Crystal, Symmetry, Functional, Result
NaBaCl3, Cmcm, r²SCAN+rVV10, cell volume 533.4 Å³; number of atoms in the cell 20
CoVO4, I4/mmm, r²SCAN+U, cell volume 259.7 Å³; number of atoms in the cell 24; volume per atom 10.82 Å³